When Ta2Ni3Ir2Pt in Pm is calculated with r2SCAN, the enthalpy of formation is -0.55 eV atom⁻¹. When Pt1 Te1 Th1 in P4/nmm is calculated with r2SCAN, the atomic volume is 26.5 Å^3/atom. We ran r2SCAN on P1 S1 Se2 Tl1 in Immm and found that its high-frequency dielectric constant ε∞ is 6.31, its frequency of the lowest Γ-point optical mode is 15 1/cm, its ω_max(Γ) with LO–TO splitting is 518 1/cm and its vibrational frequency of thallium moving in phase with its own copies is 30 1/cm. When ordered Sn₀.₂₅Si₀.₇₅ in P3m1 is calculated with PET-OMAD-S (machine-learned potential), the second-order elastic constant C44 is 30.23 GPa, the Poisson's ratio from the Hill-averaged bulk and shear moduli is 0.282, the empirical-model Hv is 5.453 GPa, the polycrystalline P-wave velocity is 5.728 km/s, the speed of sound (shear waves, polycrystal) is 3.157 km/s and the elastic-constant Debye temperature TD is 367.0 K. We ran PBEsol on Hf3 Zn1 Zr4 in P6̄m2 and found that its ρ(300 K) is 136.5 μΩ cm. When F4 Mn1 in P4̄2₁m is calculated with r2SCAN+U, the enthalpy of formation is -2.42 eV atom⁻¹. When F4 Mn1 (phase not stated) is measured, the formation enthalpy is -1108 kJ/mol (298 K). When Cs2 Hg1 Pb1 in I4̄2m is calculated with HSE06, the calculated Eg is 0.00 eV. We ran PET-MAD-S 1.6 (machine-learned potential) on hcp La (-0.75% biaxial strain parallel to (101̄0)) and found that its E_strain is 0.812 meV/atom and its average in-plane stress (tensile positive) is -0.443 GPa. We ran LDA on Ir2 Tc1 W1 in Pmm2 (compare: structure) and found that its V0 (LDA) is 14.08 Å^3/atom and its formation energy in the local density approximation is -0.353 eV atom⁻¹. We ran HSE06 with charge correction on the Ba–O complex in 5-nm-thick Ga₁₇In₁₉N₃₆ and found that its level position in the gap, Et − E_VBM is 0.6772 eV. We ran HSE06 on B1 P1 S6 Sc2 in P3̄ and found that its calculated Eg is 2.39 eV. We ran r2SCAN on Ca1 Ir2 P2 in P3₂21 and found that its magnetization M is 0.00 μ_B/atom. When Au3 Ca1 Ge1 in P4/nmm is calculated with r2SCAN, the integrated solar absorptance A_sol of an optically flat surface is 35 %, the plasmonic figure of merit −ε′/ε″ at 250 nm is 0.08, the reflectance R at λ = 250 nm is 35 % and the luminous transmittance in daylight (10 nm film) is 33 %. When Cd1 Ge1 Sr1 in P6̄m2 is calculated with PBE (remark: without LO-TO splitting), the highest phonon wavenumber at q = 0 (without LO–TO splitting) is 180 1/cm. We ran r2SCAN on Ga1 Ni1 V2 in Ama2 and found that its calculated density is 7.48 g/cm3, its cohesion energy is 4.42 eV atom⁻¹ and its density of states at the Fermi level is 0.68 per eV per atom. When Rb4CuO4 in C2/m is calculated with r2SCAN, the calculated density is 4.31 g/cm3, the energy relative to the most stable decomposition products is 38 meV/atom and the cohesion energy is 3.13 eV atom⁻¹. When MoCrCN in R3m is calculated with r2SCAN, the modulus of rigidity is 202.9 GPa and the Young's modulus of elasticity is 498 GPa. When Ca1 Mg1 Os2 Si2 in P4mm is calculated with r2SCAN, the calculated density is 7.52 g/cm3, the cohesion energy is 5.32 eV atom⁻¹ and the density of states at the Fermi level is 0.365 per eV per atom. We ran r2SCAN+U on Na2MoO4 in Cmcm and found that its calculated Eg is 4.84 eV. In experiments on Na2MoO4 (Fd-3m), the optical gap is 4.57 eV (absorption edge from [F(R)hv]^2 plot, UV-Vis diffuse reflectance). We ran r2SCAN on TlLuSe2 in R-3m and found that its r2SCAN high-frequency relative permittivity is 7.56. When Mn4NiRh2Pd in I4/mmm is calculated with r2SCAN, the calculated density is 8.83 g/cm3, the energy relative to the most stable decomposition products is 23 meV/atom, the cohesion energy is 4.48 eV atom⁻¹ and the density of states at the Fermi level is 0.27 per eV per atom. We ran PET-MAD-S 1.6 (machine-learned potential) on Al2 Cu1 Pt1 in P3m1 and found that its softest optical mode frequency at q = 0 (negative if unstable) is 88.19 1/cm. When Be2ZnP2 in P-3m1 is calculated with r2SCAN, the magnetization M is 0.00 μ_B/atom. When C3 Nb2 Ti1 in P3̄m1 is calculated with PBEsol, the atomic volume is 10.7 Å^3/atom.